Calculated properties

PBEsol+DMFT at 600 K with a fixed double counting predicts that Ti3SnC [Pm-3m] (double counting: fixed, bands: pbesol, kelvin: 600) has a magnetic ions' share of the states at the poorer edge of the gap by DMFT, taken as 0 if there is no gap or a wide band sets it of 0.00 % and an electronic heat capacity coefficient by DMFT of 13.5 mJ/(mol K²).